Compound & Symmetry & Method & m_e* (∥ ab) [m0] & Electron effective mass along the c axis [m0] \\
\hline
CsBiMgI6 & P312 & r2SCAN+rVV10 & 1.5 & 1.6 \\